Simulation summary

We ran the Bethe-Salpeter equation for an X-ray absorption spectrum (on r²SCAN's bands) on Sr$_3$HoRhO$_6$ (space group R$\bar{3}$c, rhombohedral) and found that its σ$_{abs}$ at the first O K-edge XAS peak (BSE) is 1.71 Mb.